Computed values

chalcopyrite AgGaS2 (I-42d, #122) | B3LYP | theoretical minimum direct energy gap: 2.33 eV; vs measured: band gap 2.7 eV
LiBrF4 (I-4, #82) | GGA-PBEsol | a-axis length: 6.492 Å | density: 2.782 g/cm3 | avg. NN distance r_NN: 1.893 Å